Simulation summary

Calculations on the neutral V_Se defect in YBO2Se in Cmc21, orthorhombic (Se-rich growth conditions) with r2SCAN yield a unrelaxed formation energy of 4.99 eV and a change of net moment of 0.0 μB.
Calculations on CsNaMg2Bi2 in P4mm, tetragonal with r2SCAN+rVV10 shifted to the HSE06 gap yield a theoretical onset above band gap of 0.14 eV, an onset of direct absorption at 10 per μm of 2.09 eV, a direct absorption at 589 nm of 11 per μm and an efficiency of an ideal solar cell 0.5 μm thick by direct absorption of 19.2 %.
Calculations on Ba2Pd6BiTe in C2/m, monoclinic with r2SCAN+rVV10 yield an electrons per atom (filled shells, Bi 6p) of 3.7, a band centre from the Fermi level (filled shells, Bi 6p) of -3.25 eV, an electrons per atom (filled shells, Te 5s) of 1.7, a band centre from the Fermi level (filled shells, Te 5s) of -12.69 eV, an electrons per atom (filled shells, Te 5p) of 4.4 and a band centre from the Fermi level (filled shells, Te 5p) of -4.40 eV.
Calculations on Sr2Pt4ZnAs3 in P-4m2, tetragonal with r2SCAN yield a plasma frequency of 4.09 eV, a rms Fermi velocity of 5.52 ×10⁵ m/s, a resistivity times mean free path of 17.1 ×10⁻¹⁶ Ω m², a lowest plasma frequency of 3.32 eV, a highest plasma frequency of 4.43 eV and a resistivity times mean free path along best axis of 14.1 ×10⁻¹⁶ Ω m².
Calculations on Rb2USnS4 in P2/m, monoclinic with r2SCAN+rVV10 yield a magnetic moment of 0.0 μB/atom.
With r2SCAN, we obtain for MgCd3Te4 in P-43m, cubic a mean static permittivity of 9.5, a mean polar phonon of 22 meV and a mean phonon of 14 meV.
With r2SCAN, we obtain for CsMnSe2 in I-4m2, tetragonal a density of 4.69 g/cm³, an energy above competing phases of 157 meV/atom, a cohesive energy of 3.22 eV/atom and a states at Fermi level of 0.52 per eV per atom.
With PBEsol, we obtain for ilmenite NiTiO3 in R-3 (-1% uniaxial strain along [0001]) (remark: not the ground state) a largest spin moment on one atom of 1.503 μB, an energy relative to the unstrained cell of 0.632 meV/atom and a uniaxial stress, positive in tension of -2.062 GPa. When unstrained NiTiO3 (ilmenite, R-3) is measured, the ordered moment is 2.25 μB (for Ni).